{"formula": "Hf5N6Ti", "sg": "P-3m1", "xc": "DFT-PBE", "cell volume V [Å³]": 136.7, "number of atoms in the cell": 12, "volume per atom [Å³]": 11.39}
{"formula": "AlTiZr2", "sg": "R-3m", "xc": "SevenNet-0 (machine-learned potential)", "volume of the unit cell (hexagonal axes) [Å³]": 240.9, "number of formula units Z": 3}
{"formula": "Al9Cu4NiRu2", "sg": "P4mm", "xc": "DFT-r2SCAN", "unit cell volume (16 atoms) [Å³]": 211.5}
{"formula": "HgSe2TeZn2", "sg": "P3m1", "xc": "DFT-r2SCAN", "unit cell volume [Å³]": 160.7, "number of atoms in the cell": 6, "volume per atom [Å³]": 26.78}
{"formula": "Pt3SSe5", "sg": "P3m1", "xc": "PBE+D3(BJ)", "volume of the conventional unit cell (Z = 1) [Å³]": 173.7}
{"formula": "AlCNbTi", "sg": "P-3m1", "xc": "PET-OMAD-S (machine-learned potential)", "unit cell volume (8 atoms) [Å³]": 111.7}
{"formula": "H6LiRuY", "sg": "F-43m", "xc": "DFT-r2SCAN", "unit cell volume [Å³]": 320.8, "number of atoms in the cell": 36}
{"formula": "NbO6Pb2Sc", "sg": "P4/mmm", "xc": "DFT-r2SCAN", "volume of the conventional unit cell (Z = 1) [Å³]": 134.9}
{"formula": "GaMg2Sn2", "sg": "Cmc21", "xc": "DFT-r2SCAN", "unit cell volume [Å³]": 458.6, "number of formula units Z": 4}
{"formula": "AuCoSi4", "sg": "R-3m", "xc": "DFT-PBE", "conventional cell volume (hexagonal axes) [Å³]": 276.3, "number of formula units Z": 3}
{"formula": "AlTe", "sg": "F-43m", "xc": "rev-vdW-DF2", "cell volume [Å³]": 278.6, "number of formula units Z": 4}
{"formula": "C8CuGe4Nb16Se8", "sg": "R3m", "xc": "DFT-r2SCAN", "cell volume V (hexagonal axes) [Å³]": 1809, "number of formula units Z": 3}
{"formula": "GeSn2S5Se", "sg": "P3m1", "xc": "HSE06+D3(BJ)", "cell volume (Z = 1) [Å³]": 190.4}
{"formula": "ScAg5", "sg": "P-62m", "xc": "SOGGA11", "unit cell volume [Å³]": 114.4, "number of atoms in the cell": 6}
{"formula": "C2SiSnTi4", "sg": "P-6m2", "xc": "DFT-r2SCAN", "unit-cell volume [Å³]": 111.0, "number of formula units Z": 1}
{"formula": "B3Ba2N3O3Sr", "sg": "Cc", "xc": "DFT-HSE06", "unit cell volume (Z = 4) [Å³]": 704.2}